Calculations on P63/mmc Ti2AlN(0001) on R-3c CaCO3(0001) with r²SCAN+rVV10 yield a d_min (film–substrate) of 2.01 Å and a potential step due to the interface dipole of 3.25 eV.
Calculations on the (111) surface of C12H6Li2O4 in #14 (outermost layer O (out of HC3O), subsurface 2 H, HC3 (out of HC3O) and H, from the bulk band edges) with r²SCAN+rVV10 yield a VBM depth below vacuum of 6.30 eV.
Calculations on FeNF2 in #12 with r²SCAN+U+rVV10 yield a modulus of rigidity of 8.9 GPa, a modulus of elasticity in tension of 23.1 GPa, a Poisson's coefficient ν of 0.30, a theoretical density of 2.79 g/cm³, an incompressibility K of 11.4 GPa and a universal elastic anisotropy index of 20.
With M11, we obtain for SeO2 in #135 a calculated minimum direct energy gap of 10.73 eV.
Calculations on Mo4Pd5Pt3 in C2 with PET-OMat-S (machine-learned potential) yield an E_form of -0.23 eV/atom.
Calculations on amorphous Hf0.7Si0.3O1.45N0.36 deposited on 4H-SiC with DFT-r2SCAN (remark: a learned potential made the glass) yield a gate insulator density ρ_ins of 7.273 g/cm³ and an ε∞ of the gate dielectric of 4.013.
With r²SCAN with HSE06 band edges, we obtain for the S_{O} defect in beta-WO3 in #60 (8d site (0.22, 0.49, 0.01)) (remark: further charges may be stable) a (4+/0) charge transition level above the VBM of 2.42 eV.
Calculations on TbAgTe2 in #113 with r²SCAN+rVV10 (remark: 4f levels left out) yield a band gap pressure coefficient of -26.7 meV/GPa, a calculated change in band gap per unit volumetric strain of 1.26 eV, a calculated slope of the minimum direct gap vs. ln(V/V0) of 1.12 eV and an incompressibility K of 47.1 GPa.
Calculations on the Bi_{Se} defect in YBiSe3 in #11 (Wyckoff position 2e at (0.75, 0.25, -0.02)) with DFT-HSE06 (remark: further charges may be stable) yield a (3+/0) charge transition level above the VBM of 0.57 eV, a (3+/0) charge transition level below the CBM of 1.35 eV, a (0/−) charge transition level above the VBM of 0.76 eV and a (0/−) charge transition level below the CBM of 1.16 eV.
With DFT-r2SCAN, we obtain for YGaF6 in #148 (using the InGaF6 cell parameters) (remark: without LO-TO splitting) a highest phonon wavenumber at q = 0 (without LO–TO splitting) of 617 cm⁻¹.
Calculations on Mg3Zn8Sn in #156 with DFT-r2SCAN yield a 3d-projected local density of states at the Fermi level per eV per zinc atom of 0.007, a 5s-projected local density of states at the Fermi level per eV per tin atom of 0.057 and a 5p-projected local density of states at the Fermi level per eV per tin atom of 0.31.
With r²SCAN+rVV10, we obtain for PTeSe3 in #14 a 1L electron affinity of 3.95 eV, a layer thickness z_max − z_min from atomic coordinates of 4.61 Å, a layer-to-layer distance in the crystal of 5.49 Å and a shortest interlayer contact distance d_min of 3.40 Å.
Calculations on RbU2O5F in #123 with r²SCAN+U shifted to the HSE06 gap yield a n∞ of 1.93, a high-frequency dielectric constant of 3.72, a n(589 nm) of 1.98, a long-wavelength birefringence of 0.178, a birefringence at a wavelength of 589 nm of 0.194 and an Abbe number of 27.
With LDA (VWN), we obtain for HfTi2 in #191 (using the HfZr2 cell parameters) a mean density of states in a window of roughly ±0.2 eV centred on EF of 1.165 states/eV per atom and an average electron speed at the Fermi level of 2.003 10⁵ m/s.
With r²SCAN+U, we obtain for CoAs2O6 in P-31m a root-mean-square displacement of Co along one axis at 0 K of 0.041 Å, a root-mean-square displacement of As along one axis at 0 K of 0.032 Å and a root-mean-square displacement of O along one axis at 0 K of 0.049 Å.
With dielectric-dependent PBE0, we obtain for amorphous Ga0.6Ge0.4O1.24N0.31 deposited on GaN (remark: a learned potential made the glass) a calculated insulator band gap of 4.256 eV.